Within DFT-HSE06, strontium on the zirconium site adjacent to strontium on the zirconium site in monoclinic O2Zr (remark: the host may rearrange around Sr_Zr–Sr_Zr(0); the host may rearrange around Sr_Zr–Sr_Zr(-2)) is found to have a (0/2−) CTL above the VBM of 1.46 eV and a (0/2−) CTL below the CBM of 3.75 eV.